Simulation summary

r²SCAN run on bixbyite Sc2O3 (space group Ia-3, #206), interstitial germanium (Ge_i) diffusion, charge state 0 finished: ΔEm for 3D migration = 1.35 eV
r²SCAN run on corundum Al2O3, interstitial copper (Cu_i) diffusion, charge state +2, unpaired electrons: 1 (remark: this method missed its lab check) finished: ΔEm for three-dimensional migration = 2.09 eV